tetragonal SnCs₂I₄ (I4/mmm)
functional: r²SCAN+rVV10 with independent particles and HSE06's gap, where absorption reaches 1 per μm
absorption onset (α = 1 μm⁻¹): 1.17 eV

hexagonal SrP (P6̄2m)
functional: r²SCAN+rVV10 with independent particles and r²SCAN+rVV10's gap, where absorption reaches 1 per μm
remark: by direct transitions alone, 0.72 eV above the indirect gap
absorption onset (α = 1 μm⁻¹): 1.45 eV

rhombohedral perovskite AlBiO₃, gap: HSE06, wavelength: 589, thickness: 500
functional: r²SCAN+D4 with independent particles and HSE06's gap, where absorption reaches 1 per μm
absorption onset (α = 1 μm⁻¹): 4.11 eV

monoclinic Sn₂Hg₃Rb₂F₁₂ (C2/m)
functional: r²SCAN+rVV10 with independent particles and HSE06's gap, where absorption reaches 1 per μm
remark: by direct transitions alone, 0.14 eV above the indirect gap
absorption onset (α = 1 μm⁻¹): 3.46 eV

cubic ZnCa₂H₆ (Fm3̄m)
functional: r²SCAN with independent particles and r²SCAN's gap, where absorption reaches 1 per μm
absorption onset (α = 1 μm⁻¹): 2.06 eV

PaBO4 (I41/amd)
functional: an independent-particle absorption spectrum (r²SCAN, shifted to HSE06's gap)
remark: by direct transitions alone, 0.16 eV above the indirect gap
absorption onset (α = 1 μm⁻¹): 4.43 eV

tetragonal technetium trioxide fluoride (P4̄2₁m)
functional: r²SCAN+rVV10 with independent particles and HSE06's gap, where absorption reaches 1 per μm
remark: by direct transitions alone, 0.36 eV above the indirect gap
absorption onset (α = 1 μm⁻¹): 3.93 eV

RhOF (P42/m), gap: HSE06, wavelength: 589, thickness: 500
functional: r²SCAN with independent particles and HSE06's gap, where absorption reaches 1 per μm
remark: by direct transitions alone, 0.31 eV above the indirect gap
absorption onset (α = 1 μm⁻¹): 2.21 eV

triclinic SiP₂OF₂ (P1)
functional: r²SCAN+rVV10 with independent particles and HSE06's gap, where absorption reaches 1 per μm
absorption onset (α = 1 μm⁻¹): 1.20 eV

orthorhombic MoMg₃N₄ (Pmn2₁)
functional: r²SCAN with independent particles and HSE06's gap, where absorption reaches 1 per μm
remark: by direct transitions alone, 0.07 eV above the indirect gap
absorption onset (α = 1 μm⁻¹): 4.32 eV

orthorhombic lithium orthothiosilicate (Pnma)
functional: r²SCAN with independent particles and HSE06's gap, where absorption reaches 1 per μm
remark: 0.53 eV above the gap
absorption onset (α = 1 μm⁻¹): 4.92 eV

tetragonal SnBa₂P₂F₂ (P4̄m2), gap: HSE06, wavelength: 589, thickness: 500
functional: r²SCAN with independent particles and HSE06's gap, where absorption reaches 1 per μm
absorption onset (α = 1 μm⁻¹): 1.27 eV

rhombohedral SrBaK₂As₂ (R3m)
functional: r²SCAN+rVV10 with independent particles and HSE06's gap, where absorption reaches 1 per μm
remark: by direct transitions alone, 0.35 eV above the indirect gap
absorption onset (α = 1 μm⁻¹): 1.94 eV

gamma-trigermanium tetranitride (Fd3̄m)
functional: r²SCAN with independent particles and HSE06's gap, where absorption reaches 1 per μm
remark: by direct transitions alone, 0.51 eV above the indirect gap
absorption onset (α = 1 μm⁻¹): 3.95 eV

trigonal Sn₃Hg₃Rb₄F₁₈ (P3̄)
functional: r²SCAN+rVV10 with independent particles and HSE06's gap, where absorption reaches 1 per μm
remark: by direct transitions alone, 0.12 eV above the indirect gap
absorption onset (α = 1 μm⁻¹): 3.23 eV

hexagonal NaK₅P₂ (P6̄m2), gap: G0W0, wavelength: 589, thickness: 500
functional: r²SCAN+rVV10 with independent particles and G0W0's gap, where absorption reaches 1 per μm
remark: by direct transitions alone, 0.34 eV above the indirect gap
absorption onset (α = 1 μm⁻¹): 1.35 eV

hexagonal ZnRbAs (P6₃/mmc)
functional: r²SCAN+rVV10 with independent particles and r²SCAN+rVV10's gap, where absorption reaches 1 per μm
absorption onset (α = 1 μm⁻¹): 0.78 eV

orthorhombic dicesium disulfide (Immm)
functional: r²SCAN+rVV10 with independent particles and HSE06's gap, where absorption reaches 1 per μm
remark: by direct transitions alone, 0.44 eV above the indirect gap
absorption onset (α = 1 μm⁻¹): 3.14 eV

NaInTe2 (I4/mcm)
functional: r²SCAN+rVV10 with independent particles and G0W0's gap, where absorption reaches 1 per μm
remark: by direct transitions alone, 1.00 eV above the indirect gap
absorption onset (α = 1 μm⁻¹): 2.69 eV

orthorhombic caesium triborate (P2₁2₁2₁), gap: HSE06, wavelength: 589, thickness: 500
functional: r²SCAN with independent particles and HSE06's gap, where absorption reaches 1 per μm
remark: 0.60 eV above the gap
absorption onset (α = 1 μm⁻¹): 7.82 eV

monoclinic Sn₃K₂S₆ (C2/m)
functional: r²SCAN+rVV10 with independent particles and HSE06's gap, where absorption reaches 1 per μm
remark: by direct transitions alone, 0.26 eV above the indirect gap
absorption onset (α = 1 μm⁻¹): 1.53 eV

orthorhombic NbK₂P₂ (Ibam)
functional: r²SCAN+rVV10 with independent particles and HSE06's gap, where absorption reaches 1 per μm
absorption onset (α = 1 μm⁻¹): 0.82 eV

rhombohedral AlInAs₂ (R3m)
functional: r²SCAN+rVV10 with independent particles and r²SCAN+rVV10's gap, where absorption reaches 1 per μm
absorption onset (α = 1 μm⁻¹): 1.25 eV

tetragonal CaLiP (P4/nmm), gap: own, wavelength: 589, thickness: 500
functional: r²SCAN with independent particles and LAK's gap, where absorption reaches 1 per μm
remark: by direct transitions alone, 0.04 eV above the indirect gap
absorption onset (α = 1 μm⁻¹): 1.74 eV

monoclinic Nb₂Hg₂O₆Se (C2), gap: HSE06, wavelength: 589, thickness: 500
functional: r²SCAN with independent particles and HSE06's gap, where absorption reaches 1 per μm
remark: by direct transitions alone, 0.22 eV above the indirect gap
absorption onset (α = 1 μm⁻¹): 3.27 eV

triclinic Sn₂BeOF₄ (P1̄)
functional: r²SCAN+rVV10 with independent particles and HSE06's gap, where absorption reaches 1 per μm
remark: by direct transitions alone, 0.20 eV above the indirect gap
absorption onset (α = 1 μm⁻¹): 4.16 eV

tetragonal Cs₂TeI₄ (P4/mmm), gap: HSE06, wavelength: 589, thickness: 500
functional: r²SCAN+rVV10 with independent particles and HSE06's gap, where absorption reaches 1 per μm
remark: by direct transitions alone, 1.29 eV above the indirect gap
absorption onset (α = 1 μm⁻¹): 3.25 eV

rhombohedral SrBaS₂ (R3̄m), gap: HSE06, wavelength: 589, thickness: 500
functional: r²SCAN with independent particles and HSE06's gap, where absorption reaches 1 per μm
remark: by direct transitions alone, 0.33 eV above the indirect gap
absorption onset (α = 1 μm⁻¹): 3.55 eV

Zr2Se3S (R-3m)
functional: r²SCAN with independent particles and r²SCAN's gap, where absorption reaches 1 per μm
absorption onset (α = 1 μm⁻¹): 0.64 eV

orthorhombic AlNa₃P₂ (Ibam)
functional: r²SCAN with independent particles and HSE06's gap, where absorption reaches 1 per μm
remark: by direct transitions alone, 0.26 eV above the indirect gap
absorption onset (α = 1 μm⁻¹): 2.45 eV